Simulation summary

Within PBEsol+DMFT, HfZrTi2C2N2 (No. 12) is found to have an electronic specific heat coefficient Cel/T of 7.424 mJ/(mol K²). Within PBEsol+DMFT, Rh2Pt7 (No. 69) is found to have an electronic specific heat coefficient Cel/T of 51.138 mJ/(mol K²). TiFeIrGa(110) (No. 216) (slab thickness = 4.2 Å) was studied in PBEsol+DMFT, where its electronic specific heat coefficient Cel/T equals 27.092 mJ/(mol K²). Within PBEsol+DMFT, TiPdIn (No. 189) is found to have an electronic specific heat coefficient Cel/T of 8.802 mJ/(mol K²). Within PBEsol+DMFT, Ti2Ge (I4/mcm) is found to have an electronic specific heat coefficient Cel/T of 4.131 mJ/(mol K²). Ni8CuAg (No. 83) (at the lattice parameters of Pt8CuAg) was studied in PBEsol+DMFT, where its electronic specific heat coefficient Cel/T equals 486.3 mJ/(mol K²). TiSnTaS6 (No. 146) ((0001) in-plane biaxial strain of -0.8%) was studied in PBEsol+DMFT, where its electronic specific heat coefficient Cel/T equals 3.960 mJ/(mol K²). Within PBEsol+DMFT, V2AlN(11-20) (No. 166) (slab thickness = 4.3 Å) is found to have an electronic specific heat coefficient Cel/T of 13.180 mJ/(mol K²). Within PBEsol+DMFT, NaRuO2 (Pnnm) is found to have an electronic specific heat coefficient Cel/T of 10.300 mJ/(mol K²). Within PBEsol+DMFT, PtRh (No. 59) is found to have an electronic specific heat coefficient Cel/T of 9.524 mJ/(mol K²). Within PBEsol+DMFT, Y6CoBiSb (No. 174) is found to have an electronic specific heat coefficient Cel/T of 31.806 mJ/(mol K²). Within PBEsol+DMFT, Hf3TiFe8 (R3m) is found to have an electronic specific heat coefficient Cel/T of 106.78 mJ/(mol K²). Co3Ni (No. 187) was studied in PBEsol+DMFT, where its electronic specific heat coefficient Cel/T equals 59.56 mJ/(mol K²). When Ru (P63/mmc) is measured, the Sommerfeld coefficient is 3 mJ/(mol K²). Within PBEsol+DMFT, hcp Ru (No. 194) is found to have an electronic specific heat coefficient Cel/T of 2.247 mJ/(mol K²). Within PBEsol+DMFT, Nb4P5 (No. 87) is found to have an electronic specific heat coefficient Cel/T of 12.465 mJ/(mol K²). Sc2TiCu3 (Cmmm) was studied in PBEsol+DMFT, where its electronic specific heat coefficient Cel/T equals 24.222 mJ/(mol K²). Ti3InN (No. 65) was studied in PBEsol+DMFT, where its electronic specific heat coefficient Cel/T equals 14.220 mJ/(mol K²). Within PBEsol+DMFT, an isolated sheet of CoSe is found to have an electronic specific heat coefficient Cel/T of 5.986 mJ/(mol K²). Ti4Pt2Si3Ge (No. 38) was studied in PBEsol+DMFT, where its electronic specific heat coefficient Cel/T equals 19.43 mJ/(mol K²). Within PBEsol+DMFT, Zr6CrAs2 (No. 189) (pressurized to 5 GPa) is found to have an electronic specific heat coefficient Cel/T of 18.540 mJ/(mol K²). La2Rh3Ge (No. 166) was studied in PBEsol+DMFT, where its electronic specific heat coefficient Cel/T equals 7.620 mJ/(mol K²). PtNi5 (No. 187) ((0001) in-plane biaxial strain of +0.75%) was studied in PBEsol+DMFT, where its electronic specific heat coefficient Cel/T equals 150.84 mJ/(mol K²). Within PBEsol+DMFT, ZrRuN (No. 129) is found to have an electronic specific heat coefficient Cel/T of 6.387 mJ/(mol K²). Within PBEsol+DMFT, Zr2Ti2BiSb (No. 107) is found to have an electronic specific heat coefficient Cel/T of 11.280 mJ/(mol K²).